r2SCAN+rVV10 predicts that AuRhGe2S6 (P21/c) has a cell volume V (40 atoms) of 812.0 Å³ and a volume per atom of 20.30 Å³.
PBEsol gives tetragonal tricobalt phosphide (Co3P) (I-4) a unit-cell volume of 330.5 Å³, a number of atoms in the cell of 32 and a volume per atom of 10.33 Å³.
r²SCAN predicts that trigonal Ag2 Li1 Se2 (P-3m1) has a conventional cell volume of 104.4 Å³ and a number of formula units Z of 1.
r²SCAN gives rhombohedral Hg1 Pb1 Pd3 Se2 (R-3m) a cell volume (hexagonal axes) of 444.4 Å³, a number of atoms in the cell of 21 and a volume per atom of 21.16 Å³.
PBE gives tetragonal N5 Nb4 (I4/m) a unit cell volume (Z = 2) of 203.9 Å³.
MACE-MPA-0+D3(BJ) (machine-learned potential) gives trigonal In4 S1 Se3 (P3m1) a cell volume V of 235.8 Å³ and a number of atoms in the cell of 8.
r²SCAN gives tetragonal Pd2 Pt1 Sn1 (P4/mmm) a cell volume V of 64.40 Å³ and a number of formula units Z of 1.
PBEsol predicts that tetragonal Pd1 Sr1 Zn3 (I4mm) has a unit-cell volume (Z = 2) of 195.2 Å³ and a volume per atom of 19.52 Å³.
r²SCAN gives CsIrGe (P63/mmc) a volume of the conventional unit cell of 178.5 Å³ and a number of atoms in the cell of 6.
r2SCAN+SOC gives Au4Cu2LiZn2 (C2/m) a volume of the unit cell (Z = 2) of 265.1 Å³ and a volume per atom of 14.73 Å³.
PBEsol predicts that HfZrGe2As2 (P4mm) has a conventional cell volume (6 atoms) of 109.3 Å³.
r2SCAN+rVV10 predicts that Sr9As16Te9 (Pmn21) has a cell volume V (Z = 2) of 2085 Å³.